Computed values

Formula; Space group; System; Functional; Remark; Result; observed
monoclinic CaCl4Hg2; P21/c, #14; -; r2SCAN+rVV10; -; "calculated density 4.88 g/cm^3; cohesive energy 2.82 eV atom⁻¹"; -
ThFe2SiC; Cmcm; -; DFT (r2SCAN); -; "calculated density 8.65 g/cm^3; decomposition energy ΔEd (compound minus competing phases) -21 meV/atom; cohesive energy 5.92 eV atom⁻¹; density of states at the Fermi level 0.45 per eV per atom"; -
cubic LiOs2Si; Fm-3m, #225; -; DFT (r2SCAN); -; enthalpy of formation -0.08 eV atom⁻¹; -
cubic AsIn4P3; P-43m, #215; -; MS2; -; enthalpy of formation -0.21 eV atom⁻¹; -
orthorhombic CGeSi2; Pmn21, #31; (100) surface, d_slab = 11.7 Å; DFT (r2SCAN); -; CBM depth below vacuum 4.82 eV; -
orthorhombic CdNa2Sb2Sr; Pmc21, #26; -; DFT (r2SCAN); -; "calculated density 4.58 g/cm^3; decomposition energy ΔEd (compound minus competing phases) -36 meV/atom; cohesive energy 2.46 eV atom⁻¹"; -
hexagonal MgO2Zn; P-6m2, #187; (0001) biaxial strain, ε = -3%; DFT (PBEsol); -; "elastic tensor component C13 101.2 GPa; elastic tensor component C33 187.8 GPa; elastic tensor component C44 77.82 GPa; E_strained − E_unstrained 18.44 meV/atom; mean in-plane stress (negative in compression) -8.934 GPa; Poisson's ratio (Voigt–Reuss–Hill average) 0.366"; -
tetragonal CNNbTi; P4/mmm, #123; -; DFT (r2SCAN); -; Debye temperature ΘD from the average sound velocity 828.1 K; -
Pr2Lu3Au4; P63/mcm; -; DFT (r2SCAN); -; "shear modulus 12 GPa; Young's modulus of elasticity 34 GPa"; -
alpha-silicon nitride; -; neutral missing N atom (v(N)) (site 4 of 4), simulation box of 28 atoms; AM05; -; "total spin moment per cell 1 Bohr magnetons; largest on-site spin moment 0.053 Bohr magnetons"; -
monoclinic N4NiTi3; P21/m, #11; -; DFT (r2SCAN); the magnetic order is undecided; "maximum local magnetic moment 0.77 Bohr magnetons; spontaneous magnetization 0.00 T; Fermi-level spin polarization magnitude 0.0 %; ferromagnetic stabilization energy relative to the lowest competing magnetic order -2 meV per magnetic atom"; -
monoclinic NaNiO4Ru; P2/c, #13; -; r2SCAN+U; -; enthalpy of formation -1.38 eV atom⁻¹; -
NaLiB2O4; P21/c; -; DFT (r2SCAN); -; computed electronic band gap 5.93 eV; -
tetragonal FH2Li3Pd2; I4/mmm, #139; -; DFT (r2SCAN); -; "calculated density 5.45 g/cm^3; decomposition energy ΔEd (compound minus competing phases) 101 meV/atom; cohesive energy 3.31 eV atom⁻¹; density of states at the Fermi level 0.34 per eV per atom"; -
tetragonal H2IrY2; I4/mmm, #139; -; DFT (PBEsol); -; 300 K nanowire resistivity for a square cross section 8 nm on a side 13.2 μΩ-cm; -
orthorhombic AlCsTe4Zn2; C222, #21; -; DFT (r2SCAN); -; computed electronic band gap 1.48 eV; -
orthorhombic CoF6Li3; Pna21, #33; -; r2SCAN+U; the magnetic order is undecided; "maximum local magnetic moment 3.13 Bohr magnetons; spontaneous magnetization 0.00 T; ferromagnetic stabilization energy relative to the lowest competing magnetic order 0.0 meV per magnetic atom"; -
rock-salt MgSe; Fm-3m; at 6 GPa; hybrid DFT (HSE06); -; computed lowest direct bandgap 4.231 eV; MgSe (zincblende, F-43m) at ambient pressure: band gap 4.0 eV
LaPdAs; P63/mmc; -; DFT (r2SCAN); -; "calculated density 7.90 g/cm^3; cohesive energy 5.03 eV atom⁻¹; density of states at the Fermi level 0.13 per eV per atom"; -
hexagonal cesium manganese iodide (CsMnI3); P63/mmc, #194; -; hybrid DFT (HSE06); -; computed electronic band gap 3.85 eV; -
Ta3Ni2C3; P4/nmm; -; DFT (r2SCAN); -; computed electronic band gap 0.00 eV; -
Sc7P3; P63mc; -; DFT (PBEsol); -; "mean linear thermal expansion coefficient at 300 K (full QHA, PBEsol) 14.8 10⁻⁶/K; magnitude ratio of negative to positive mode contributions to the CTE at 300 K (PBEsol) 0.0 %"; -
tetragonal Al2GaRu2; I4mm, #107; -; DFT (r2SCAN); -; atomic volume 13.6 A^3/atom; -
tetragonal AsMnY; P4/nmm, #129; -; DFT (r2SCAN); -; computed electronic band gap 0.00 eV; -